First-principles data

We ran r2SCAN on La3SnN2 in I4/mmm and found that its unit-cell volume (Z = 2) is 295.5 Å³.

We ran r2SCAN+rVV10 on As₂Mg in I4₁22 and found that its unit cell volume is 286.3 Å³, its number of atoms in the cell is 12 and its volume per atom is 23.86 Å³.